DFT results

With r2SCAN+D4, we obtain for C14H18Br2At2N2 [P-1] a volume of the conventional unit cell (Z = 1) of 473.0 Å³.
Calculations on wurtzite CdSe [P63mc] with PET-OMAD-S (machine-learned potential) yield a volume of the conventional unit cell of 112.6 Å³, a number of formula units Z of 2 and a volume per atom of 28.16 Å³.
Calculations on CuCd24Be7Se32 [P-43m] with r2SCAN+rVV10 yield a volume of the conventional unit cell (64 atoms) of 1616 Å³.
Calculations on SrAg4Zn [P-6m2] with HSE06 hybrid DFT yield a volume of the conventional unit cell of 130.9 Å³, a number of formula units Z of 1 and a volume per atom of 21.82 Å³.
Calculations on Hf3Te [Pm-3m] with GGA-PBEsol yield a volume of the conventional unit cell of 82.98 Å³, a number of atoms in the cell of 4 and a volume per atom of 20.75 Å³.
With r2SCAN meta-GGA, we obtain for WMo2B2 [Cmmm] a volume of the conventional unit cell of 114.2 Å³ and a number of atoms in the cell of 10.
With HISS+SOC, we obtain for Ge4SiC3 [P3m1] a volume of the conventional unit cell (8 atoms) of 116.6 Å³.
Calculations on Ta2W5 [R-3m] with r2SCAN meta-GGA yield a volume of the conventional unit cell (hexagonal axes, 21 atoms) of 344.2 Å³.
With r2SCAN+U+rVV10, we obtain for Ge2VF8 [P-1] a volume of the conventional unit cell (Z = 1) of 162.5 Å³.
Calculations on PtCu [P4/mmm] with GGA-PBE yield a volume of the conventional unit cell of 28.03 Å³ and a number of formula units Z of 1.
Calculations on Rb4SeS5 [Cm] with r2SCAN meta-GGA yield a volume of the conventional unit cell of 621.0 Å³, a number of formula units Z of 2 and a volume per atom of 31.05 Å³.
With AM05+SOC, we obtain for diamond (C) a volume of the conventional unit cell (8 atoms) of 44.84 Å³.
With HISS, we obtain for Ag2ZnSnSTe3 [Cm] a volume of the conventional unit cell (Z = 2) of 471.3 Å³.
With r2SCAN+rVV10, we obtain for SrAs2O4 [C2/m] a volume of the conventional unit cell (Z = 4) of 477.1 Å³.
Calculations on IrSn2 [Fm-3m] with vdW-DF2 yield a volume of the conventional unit cell of 296.8 Å³ and a number of atoms in the cell of 12.
Calculations on Al2O3 [Pna2_1] with rigid-ion Morse (force field) yield a volume of the conventional unit cell (40 atoms) of 346.9 Å³.
Calculations on TiGeTe4 [Cmc2_1] with r2SCAN+rVV10 yield a volume of the conventional unit cell of 679.0 Å³, a number of atoms in the cell of 24 and a volume per atom of 28.29 Å³.
Calculations on Ba6Zn6Ge3SnSi2 [P-62m] with GGA-PBEsol yield a volume of the conventional unit cell of 489.2 Å³ and a number of atoms in the cell of 18.
Calculations on MnCo3 [R-3m] with r2SCAN meta-GGA yield a volume of the conventional unit cell (hexagonal axes, Z = 9) of 419.9 Å³.
With LAK, we obtain for α-Sn [Fd-3m] a volume of the conventional unit cell of 304.6 Å³ and a number of atoms in the cell of 8.
Calculations on Cs2Li2MgZnS4 [C222] with r2SCAN meta-GGA yield a volume of the conventional unit cell (20 atoms) of 480.5 Å³ and a volume per atom of 24.03 Å³.
With r2SCAN+rVV10, we obtain for C16H12Mn3N2O16 [P-1] a volume of the conventional unit cell of 471.9 Å³ and a number of atoms in the cell of 49.
Calculations on CuSbPCl [P3m1] with DFT-LDA yield a volume of the conventional unit cell (Z = 1) of 79.51 Å³.
Calculations on CsErTa6Cl18 [P-31c] with r2SCAN+rVV10 yield a volume of the conventional unit cell (Z = 2) of 1246 Å³ and a volume per atom of 23.96 Å³.
Calculations on Ti3Cu2Ga3 [P-62m] with MACE-MPA-0 (machine-learned potential) yield a volume of the conventional unit cell (8 atoms) of 120.7 Å³.
With r2SCAN meta-GGA, we obtain for HgSnF6 [R-3] a volume of the conventional unit cell (hexagonal axes) of 365.3 Å³ and a number of atoms in the cell of 24.
Calculations on Co3Ag2Ni [C2/m] with GGA-PBEsol yield a volume of the conventional unit cell (12 atoms) of 151.0 Å³.
With TM, we obtain for BPSe4 [I-4] a volume of the conventional unit cell of 266.6 Å³ and a number of formula units Z of 2.
Calculations on Ni5Zn [Pmmn] with r2SCAN meta-GGA yield a volume of the conventional unit cell of 130.0 Å³ and a number of formula units Z of 2.
With r2SCAN meta-GGA, we obtain for W31In [Fm-3m] a volume of the conventional unit cell of 2049 Å³ and a number of formula units Z of 4.
With r2SCAN meta-GGA, we obtain for FeNiSb4 [P2_1/c] a volume of the conventional unit cell of 250.7 Å³ and a number of atoms in the cell of 12.
With GGA-PBE, we obtain for VW [Cmmm] a volume of the conventional unit cell (Z = 2) of 59.38 Å³.